First-principles data

[r2SCAN meta-GGA] tetragonal Zr3Te(100) (No. 82), top layer Zr, then Te: work function = 3.2 eV
[r2SCAN meta-GGA] monoclinic In4Sn (No. 12): average QTAIM charge of In = 0.02 e, average QTAIM charge of Sn = -0.08 e
[r2SCAN+D4] Sb8Se3 (R-3m): density = 6.21 g cm⁻³, energy relative to competing phases = 24 meV/atom, total DOS at the Fermi energy = 0.06 per eV per atom
[DFT-LDA] tetragonal Ca2PtAuN (No. 123): average volume per atom = 18 Å³/atom
[GGA-PBEsol] CuGaC4N4 (P-43m): min. optical phonon freq. at Γ (imag. as negative) = 71.20 cm^-1, average ε∞ = 2.903, mean long-wavelength refractive index = 1.704, linear birefringence (e-ray index minus o-ray index) = 0.000
[r2SCAN+rVV10] non-crystalline 44.4B2O3–38.7SiO2–16.9Y2O3 (mol%) (remark: a learned potential made the glass): constant-volume specific heat (harmonic approximation, 500 K) = 0.871 J/g·K, constant-volume specific heat (harmonic approximation, 600 K) = 0.932 J/g·K
[HSE06 hybrid DFT] monoclinic Ag2Ga2TeSe3 (No. 5), F-for-Te substitution (F_Te): transition level (+/−) above Ev = 1.08 eV, transition level (+/−) below Ec = 0.29 eV
[r2SCAN+rVV10] P6422 TaSi2(0001) on I41md NbAs(001): d_min (film–substrate) = 2.58 Å